Simulation summary

monoclinic MnIBr4 [#15] by r2SCAN+U+rVV10 => unit cell volume (Z = 4) 790.1 Å³
rhombohedral ZnPbSiS4 [#160] by PBE+D3(BJ) => unit cell volume (hexagonal axes) 466.2 Å³, number of atoms in the cell 21, volume per atom 22.20 Å³
tetragonal SnIr2Sc3 [#123] by PBEsol => unit cell volume (Z = 1) 109.7 Å³
Pt2Mo-type MoNi2 [Immm] by PBEsol => cell volume (Z = 2) 71.30 Å³
cubic CaNaP [#216] by PET-OMat-S+D3(BJ) (machine-learned potential) => conventional cell volume (Z = 4) 297.6 Å³
rhombohedral Hf3Si3N8 [#146] by PET-OMAD-S (machine-learned potential) => volume of the conventional unit cell (hexagonal axes) 485.5 Å³, number of formula units Z 3
tetragonal Mg4Ba3Si4 [#139] by PBE => volume of the unit cell 579.5 Å³, number of atoms in the cell 22
NiS2 [Pnnm] by PET-OMat-S (machine-learned potential) => volume of the conventional unit cell 90.46 Å³, number of atoms in the cell 6